First-principles data

Zr2Nb(001) surface in No. 129 (11.3 Å film) was studied in PBEsol+DMFT, where its electronic specific-heat coefficient γ equals 10.941 mJ/(mol K²).

Within PBEsol+DMFT, Co7Ni in Immm is found to have an electronic specific-heat coefficient γ of 131.04 mJ/(mol K²).

The (010) surface of TaV2N in C2/m (4.4 Å film) was studied in PBEsol+DMFT, where its electronic specific-heat coefficient γ equals 13.516 mJ/(mol K²).

Within PBEsol+DMFT, Fe5Si7 in No. 107 is found to have an electronic specific-heat coefficient γ of 51.25 mJ/(mol K²).

PdCuP2 in No. 164 was studied in PBEsol+DMFT, where its electronic specific-heat coefficient γ equals 4.612 mJ/(mol K²).

Within PBEsol+DMFT, D019 Co3Pt(0001) surface (8.2 Å film) is found to have an electronic specific-heat coefficient γ of 124.08 mJ/(mol K²).

Zr4HfCrN6 in C2/m was studied in PBEsol+DMFT, where its electronic specific-heat coefficient γ equals 36.44 mJ/(mol K²).

NiAu3InBi in No. 156 was studied in PBEsol+DMFT, where its electronic specific-heat coefficient γ equals 6.378 mJ/(mol K²).

TiTaGe in No. 189 was studied in PBEsol+DMFT, where its electronic specific-heat coefficient γ equals 4.317 mJ/(mol K²).

Within PBEsol+DMFT, FeCr2S4(010) surface in No. 12 (7.8 Å film) is found to have an electronic specific-heat coefficient γ of 40.670 mJ/(mol K²).

Within PBEsol+DMFT, Cr5Te4 in I4/m is found to have an electronic specific-heat coefficient γ of 19.854 mJ/(mol K²).

Fe5Si in No. 189 was studied in PBEsol+DMFT, where its electronic specific-heat coefficient γ equals 56.364 mJ/(mol K²).

Within PBEsol+DMFT, HfCoSi in Pnma (+1.8% shear strain between [001] and [100]) is found to have an electronic specific-heat coefficient γ of 5.913 mJ/(mol K²).

Within PBEsol+DMFT, TiFe4Au in No. 216 is found to have an electronic specific-heat coefficient γ of 182.70 mJ/(mol K²).

PtCo3Ge2 in No. 99 was studied in PBEsol+DMFT, where its electronic specific-heat coefficient γ equals 42.228 mJ/(mol K²).

Within PBEsol+DMFT, Pt4Ni3Sn(100) surface in No. 139 (5.8 Å film) is found to have an electronic specific-heat coefficient γ of 76.296 mJ/(mol K²).